Calculated properties

Compound  Space group  Theory  Result
Mg2Hg2SSe3  P3m1  PET-OMat-S+D3(BJ) (machine-learned potential)  volume of the unit cell 214.1 Å³; number of formula units Z 1
SrInSn4  Immm  MACE-MPA-0 (machine-learned potential)  unit cell volume 356.7 Å³; number of formula units Z 2
ZrNb2N  P4/nmm, No. 129  PET-OMat-S (machine-learned potential)  volume of the unit cell (Z = 2) 124.6 Å³
ordered NiGe0.5Si0.5  P21, No. 4  MACE-MPA-0 (machine-learned potential)  cell volume 96.80 Å³; number of atoms in the cell 8; volume per atom 12.10 Å³
In5AlN6  Cm, No. 8  PET-MAD-S 1.6 (machine-learned potential)  unit cell volume (Z = 2) 350.3 Å³
Y2CuGe  Amm2, No. 38  r2SCAN+rVV10  unit cell volume 178.7 Å³; number of formula units Z 2
CaCu2O2  I41/amd  r2SCAN+rVV10  unit cell volume (20 atoms) 256.6 Å³
InGa7P5As3  Cm, No. 8  GGA-PBE  unit cell volume 722.7 Å³; number of atoms in the cell 32
tellurium(IV) oxide (TeO2)  P212121, No. 19  PET-MAD-S 1.6 (machine-learned potential)  unit cell volume 188.3 Å³; number of atoms in the cell 12
Y3NiAg2  P4/mmm  r²SCAN  cell volume V (Z = 1) 133.3 Å³
Na2BiFeO4  P2/m, No. 10  MACE-MPA-0 (machine-learned potential)  unit cell volume 106.6 Å³; number of formula units Z 1
Zr4Zn2O  P4/mmm, No. 123  r²SCAN  unit cell volume 121.4 Å³; number of formula units Z 1
In5GaP6  C2, No. 5  SevenNet-0 (machine-learned potential)  volume of the unit cell (24 atoms) 610.3 Å³
L10 CoPt  P4/mmm  GGA-PBE  conventional cell volume (2 atoms) 27.06 Å³
In2CS  R3m, No. 160  MACE-MPA-0 (machine-learned potential)  volume of the unit cell (hexagonal axes, Z = 3) 255.5 Å³
Zr16C8Te7I  P-6m2, No. 187  r²SCAN  unit cell volume (32 atoms) 586.2 Å³
CsLiTeO4  I-4  PET-MAD-S 1.6+D3(BJ) (machine-learned potential)  unit cell volume 281.4 Å³; number of formula units Z 2
hR24-tungsten triboride  -  PET-OMat-S (machine-learned potential)  unit cell volume (hexagonal axes, 24 atoms) 221.8 Å³; volume per atom 9.240 Å³
ilmenite-type calcium metaplumbate  -  r²SCAN  volume of the unit cell (hexagonal axes, Z = 6) 434.1 Å³
Nb2C  P-3m1  HSEsol  unit cell volume 41.06 Å³; number of atoms in the cell 3
MgYPtGe2  I-4m2, No. 119  OFR2  unit cell volume (Z = 2) 183.2 Å³
Zr4IrPt  P4/mcc, No. 124  r²SCAN  unit cell volume 243.0 Å³; number of atoms in the cell 12
InAlAsSb  R3m, No. 160  GGA-PBE  unit-cell volume (hexagonal axes, 12 atoms) 358.2 Å³
dinickel boride (Ni2B)  Pa-3, No. 205  r²SCAN  unit-cell volume (12 atoms) 111.2 Å³